First-principles data

- (10-1)-oriented K3BS3 surface [P21/c], K termination above KS, from the bulk band edges: r²SCAN+rVV10 surface ionization potential 3.4 eV
- Y2SnTe4 [C2/m], (100) surface, ending in half a plane of Sn over Te, from the bulk band edges: HSE06 surface ionization potential 4.7 eV
- (001)-oriented Mg30CdZnO32 surface [P4/mmm], Mg7CdO8 termination above Mg8O7, from the bulk band edges: HSE06 surface ionization potential 5.3 eV
- (101)-oriented anti-K2NiF4-type Ca4As2O surface, Ca termination above As, from the bulk band edges: HSE06 surface ionization potential 3.2 eV